[r2SCAN] CaCAs2 (space group R-3m): ΔEf = 0.10 eV/atom
[r2SCAN] C (space group Fd-3m): shear modulus μ = 548 GPa, modulus of elasticity = 1171 GPa; vs experiment: shear modulus 535.7 GPa (diamond, 298 K, isotropic average), Young's modulus 1000 GPa (diamond)
[PET-MAD-S 1.6 (machine-learned potential)] AgCu2Sn (space group Pmmn) (remark: without LO-TO splitting): highest Γ-point phonon frequency = 187 cm-1
[LDA] ZrPtSi (space group F-43m), (110) surface, 6.4 Å film (remark: doubtful: it includes the strain energy of another functional's geometry): surface formation energy = 2.42 J m⁻²
[r2SCAN] Mn3Fe3Ge2P (space group P-62m): theoretical density = 7.57 g/cm³, decomposition energy (negative if stable) = -23 meV atom⁻¹, cohesive energy of the solid = 4.18 eV/atom, electronic DOS g(EF) = 0.45 per eV per atom
[VASP (PBEsol with hybrid band edges)] 10^18.3 cm⁻³ Nb-doped WSe2 from growth at 480 °C and anion share 0.7 (remark: an upper limit): log10 of the compensating charge concentration in cm⁻³ = 12
[PBEsol] omega-phase Ti: Debye temperature derived from elastic moduli = 475.4 K; vs experiment: Ti (phase not stated): Debye temperature 420 K (calorimetric, from low-temperature heat capacity)
[MACE-MPA-0 (machine-learned potential)] ordered Ge0.25Si0.75 (space group Cm), [100] axis strained uniaxially by +0.75%: energy difference ΔE with respect to the unstrained lattice = 0.447 meV atom⁻¹, uniaxial stress σ (positive in tension) = 0.907 GPa